First-principles data

| compound | space group | method | remark | result |
|---|---|---|---|---|
| La<sub>3</sub>IrSn intermetallic | Pnma | r2SCAN | - | cell volume 620.0 Å³; number of formula units Z 4 |
| ScAuCdAl | F-43m | PBEsol | - | unit cell volume (Z = 4) 292.5 Å³ |
| MgCd2Se3 | Imm2 | r2SCAN+rVV10 | - | unit cell volume (Z = 2) 330.5 Å³; volume per atom 27.54 Å³ |
| LaRuIrB2 | I-4m2 | SG4 | - | cell volume 152.6 Å³; number of atoms in the cell 10; volume per atom 15.26 Å³ |
| rubidium aluminum antimonide Rb<sub>6</sub>AlSb<sub>3</sub> | P2<sub>1</sub>/m | r2SCAN+rVV10 | - | unit cell volume 793.8 Å³; number of atoms in the cell 20 |
| Nb2RuPt | P4/mmm | PBEsol | - | unit cell volume (Z = 1) 62.60 Å³; volume per atom 15.65 Å³ |
| magnesium cadmium sulfide MgCd<sub>2</sub>S<sub>3</sub> | P6<sub>3</sub>mc | PET-MAD-S 1.6 (machine-learned potential) | - | cell volume 293.6 Å³; number of atoms in the cell 12 |
| CuIn2GeO6 | Pnma | r2SCAN | - | volume of the conventional unit cell 459.2 Å³; number of formula units Z 4 |
| ruthenium phosphide RuP<sub>4</sub> | C222<sub>1</sub> | HSE06 | - | cell volume 305.5 Å³; number of atoms in the cell 20; volume per atom 15.27 Å³ |
| chromium sulfide Cr<sub>5</sub>S<sub>4</sub> | I4/m | PET-OMat-S (machine-learned potential) | not the ground state | volume of the conventional unit cell (Z = 2) 241.9 Å³ |
| lithium formate monohydrate (LiCH<sub>3</sub>O<sub>3</sub>) | - | PBE+D3(BJ) | - | unit cell volume (32 atoms) 306.1 Å³ |
| Y<sub>4</sub>ON<sub>3</sub> | C2/m | r2SCAN | - | volume of the unit cell 230.6 Å³; number of atoms in the cell 16 |
| ordered Sn<sub>0.5</sub>Ge<sub>0.5</sub>O<sub>2</sub> | P2<sub>1</sub>/c | rigid-ion Morse (force field) | - | cell volume V (12 atoms) 127.4 Å³; volume per atom 10.62 Å³ |
| PtPd2Cd | P4/mmm | PBEsol | - | unit cell volume (Z = 1) 62.36 Å³ |
| CsMg<sub>4</sub>PAs<sub>2</sub> | P4/mmm | optPBE-vdW | - | unit cell volume (Z = 1) 213.5 Å³ |
| PdTa<sub>2</sub>P<sub>3</sub>F<sub>3</sub> | Cm | PBE+D3(BJ) | - | unit cell volume (18 atoms) 287.3 Å³ |